{"compound": "double perovskite La2MgZrO6", "method": "r2SCAN+U", "net moment [μB per atom]": 0.00}
{"compound": "indium gallium thallium antimonide (InGaTlSb3)", "space_group": "#9", "method": "DFT (PBEsol)", "energy of formation [eV per atom]": 0.00}
{"compound": "HfTiFe2 intermetallic", "space_group": "#123", "method": "r2SCAN meta-GGA", "plasma frequency [eV]": 3.20, "rms Fermi velocity [×10⁵ m/s]": 5.56, "resistivity times mean free path [×10⁻¹⁶ Ω m²]": 28.0, "lowest plasma frequency [eV]": 3.17, "highest plasma frequency [eV]": 3.21, "resistivity times mean free path along best axis [×10⁻¹⁶ Ω m²]": 27.8}
{"compound": "InGa4As4P", "space_group": "#44", "method": "DFT (PBEsol)", "volume [Å³ per atom]": 23.1}
{"compound": "CsPdTe", "space_group": "C2/m", "method": "r2SCAN+rVV10", "states at the Fermi level [per eV per atom]": 0.32}
{"compound": "C14H16CdN2O6", "space_group": "#14", "method": "r2SCAN+rVV10", "elastic constant (C46) [GPa]": 0.5}
{"compound": "strontium lanthanum gallium oxide (Sr2LaGaO5)", "space_group": "#69", "system": "substitutional Li impurity at the Sr site (Li_Sr), Wyckoff position 8g (0.17, 0, 0), chemical potential limit giving the lowest defect formation energy", "method": "r2SCAN with HSE06 band edges", "formation energy with Fermi level at valence band top (charge +1) [eV]": 1.10, "formation energy with Fermi level at valence band top (charge 0) [eV]": 1.45, "formation energy with Fermi level at valence band top (charge -1) [eV]": 2.31}
{"compound": "niobium chromium boride (NbCrB4)", "space_group": "#191", "method": "r2SCAN meta-GGA", "permittivity at 633 nm (ε1)": -7.0, "permittivity at 633 nm (ε2)": 23}
{"compound": "CrHfF6", "space_group": "I4/mmm", "method": "r2SCAN+U", "electrons per atom (filled shells, Cr 3d)": 4.2, "band centre from the valence band top (filled shells, Cr 3d) [eV]": -1.81, "electrons per atom (filled shells, Hf 5d)": 1.4, "band centre from the valence band top (filled shells, Hf 5d) [eV]": -7.42, "electrons per atom (filled shells, F 2p)": 5.6, "band centre from the valence band top (filled shells, F 2p) [eV]": -6.51}
{"compound": "amorphous 80TeO2-15Li2O-5TiO2 (mol%)", "method": "r2SCAN+rVV10", "remark": "a learned potential made the glass; this method failed its lab check; its conductivities tend to be low", "Allen-Feldman thermal conductivity (100 K) [W/(m K)]": 0.297, "Allen-Feldman thermal conductivity (150 K) [W/(m K)]": 0.387, "Allen-Feldman thermal conductivity (200 K) [W/(m K)]": 0.450, "Allen-Feldman thermal conductivity (250 K) [W/(m K)]": 0.495, "Allen-Feldman thermal conductivity (400 K) [W/(m K)]": 0.569, "Allen-Feldman thermal conductivity (500 K) [W/(m K)]": 0.593}
{"compound": "lead metastannate (PbSnO3)", "space_group": "#148", "method": "r2SCAN meta-GGA", "shear modulus (Hill average) [GPa]": 23.01, "Young's modulus (Hill average) [GPa]": 56.94, "elastic constant C11 [GPa]": 155.4, "elastic constant C12 [GPa]": 59.68, "elastic constant C13 [GPa]": 17.96}
{"compound": "scandium magnesium silicide (ScMgSi)", "space_group": "#139", "method": "r2SCAN meta-GGA", "interband ε2 (3 eV)": 14, "interband ε2 (5 eV)": 11}